First-principles data

PBEsol gives Na2Ta2P3Cl3 (Amm2) a cell volume (20 atoms) of 403.9 Å³.
r²SCAN predicts that Cu2SiS3 (Cmc21) has a volume of the conventional unit cell of 419.0 Å³ and a number of atoms in the cell of 24.
r²SCAN predicts that rhombohedral Ni₂Cu₄Al (R3m) has a cell volume (hexagonal axes) of 242.8 Å³ and a number of atoms in the cell of 21.
r²SCAN predicts that trigonal NaSrZn₂Ge₂ (P-3m1) has a unit-cell volume (6 atoms) of 137.6 Å³ and a volume per atom of 22.93 Å³.
PBEsol predicts that monoclinic Nb₄W₃ (C2/m) has a unit cell volume of 232.1 Å³ and a number of atoms in the cell of 14.
r²SCAN predicts that Ba3SnO5 (I4/mcm) has a unit cell volume of 664.4 Å³ and a number of formula units Z of 4.
PET-OMAD-S (machine-learned potential) gives Ca5Cl2Br8 (P4/n) a unit cell volume of 795.7 Å³ and a number of formula units Z of 2.
PET-OMAD-S (machine-learned potential) predicts that orthorhombic In₂AlBAs₄ (Amm2) has a unit-cell volume of 364.6 Å³ and a number of atoms in the cell of 16.
AM05 predicts that cubic silver antimonate (AgSbO₃) (Pm-3m) has a unit-cell volume of 63.80 Å³ and a number of formula units Z of 1.
r²SCAN gives monoclinic KLi₂NbO₄ (P2₁/m) a unit cell volume of 238.2 Å³ and a number of formula units Z of 2.
PBEsol predicts that Ta3Cr2 (I4/mmm) has a cell volume (Z = 2) of 150.2 Å³.
PET-OMAD-S (machine-learned potential) gives CrMo3C2N2 (P-6m2) a unit-cell volume of 76.34 Å³, a number of atoms in the cell of 8 and a volume per atom of 9.542 Å³.